Crystal, Space group, Method, Density of states at the Fermi level [per eV per atom]
Mg5PtAg4 intermetallic, No. 123, r²SCAN, 0.30
LiAcMgPt2 intermetallic, No. 119, r²SCAN, 0.42
Ca5Au6Ga4 intermetallic, No. 8, r²SCAN, 0.46
TbRh3B, Pm-3m, r²SCAN, 0.61